Calculated properties

monoclinic As2 Ni1 Rh1 Se6 (space group C2) was studied in DFT-LDA, where its volume of the unit cell equals 423.3 Å³ and its number of atoms in the cell equals 20.

tetragonal ordered GeS0.5Se0.5 (space group I41/amd) was studied in SCAN, where its volume of the unit cell (16 atoms) equals 334.4 Å³.

Within DFT (r2SCAN), orthorhombic Ba1 Mg1 Pd1 Zn2 (space group Imm2) is found to have a volume of the unit cell of 227.5 Å³ and a number of formula units Z of 2.

triclinic Fe2 Sc1 Se4 (space group P-1) was studied in DFT (r2SCAN), where its volume of the unit cell equals 151.3 Å³ and its number of atoms in the cell equals 7.

Within DFT (r2SCAN), Bi8Rh8O27 (space group R3m) is found to have a volume of the unit cell (hexagonal axes, Z = 3) of 1597 Å³.

Within vdW-DF3-opt2, hexagonal Cu1 La2 Li1 Si2 (space group P-6m2) is found to have a volume of the unit cell of 130.6 Å³ and a number of atoms in the cell of 6.

monoclinic ordered Mg0.4Cd0.4Hg0.2Se0.2Te0.8 (space group Cm) was studied in SCAN+rVV10, where its volume of the unit cell equals 651.2 Å³ and its number of atoms in the cell equals 20.

orthorhombic Ag4 Al1 (space group Immm) was studied in PET-OMAD-S (machine-learned potential), where its volume of the unit cell (Z = 2) equals 163.3 Å³.

hexagonal Hf3 Pd1 Sb2 Zr3 (space group P-62m) was studied in OFR2, where its volume of the unit cell equals 189.8 Å³, its number of formula units Z equals 1 and its volume per atom equals 21.09 Å³.

tetragonal Al2 Ir2 Ni1 Pt1 (space group P4mm) was studied in DFT (PBEsol), where its volume of the unit cell equals 79.12 Å³, its number of formula units Z equals 1 and its volume per atom equals 13.19 Å³.

Within DFT (PBEsol), orthorhombic S5 Sb1 Ta1 (space group Amm2) is found to have a volume of the unit cell (14 atoms) of 369.6 Å³.

Within PBE+D3(BJ), 1T-TiTe2 (space group P-3m1) is found to have a volume of the unit cell (Z = 1) of 75.57 Å³ and a volume per atom of 25.19 Å³.